Simulation summary

With GGA-PBEsol, we obtain for monoclinic HfZr3Se8 (space group C2/m, #12) a unit-cell volume of 596.1 Å³, a number of atoms in the cell of 24 and a volume per atom of 24.84 Å³.
With r2SCAN meta-GGA, we obtain for zinc-blende SiGe a volume of the conventional unit cell (8 atoms) of 170.5 Å³.
Calculations on monoclinic Ta2NbMo5 (space group C2/m, #12) with r²SCAN+SOC yield a unit cell volume (Z = 2) of 262.5 Å³.
With r²SCAN+rVV10, we obtain for orthorhombic Sr3Al2N4 (space group Pnna, #52) a unit cell volume (36 atoms) of 558.0 Å³.
With r2SCAN meta-GGA, we obtain for WSiC2 (space group P63mc) a volume of the unit cell (8 atoms) of 93.07 Å³.
Calculations on monoclinic LuY15Mo16O48 (space group Cm, #8) with r²SCAN+U yield a conventional cell volume of 1976 Å³ and a number of formula units Z of 2.
Calculations on monoclinic VFe2S4 (space group Cm, #8) with r2SCAN meta-GGA (remark: doubtful: a missing or small moment may come from starting with too little spin, or none) yield a unit cell volume (Z = 2) of 194.2 Å³.
With PET-MAD-S 1.6 (machine-learned potential), we obtain for hexagonal HfZr3 (space group P63/mmc, #194) a conventional cell volume (8 atoms) of 186.9 Å³.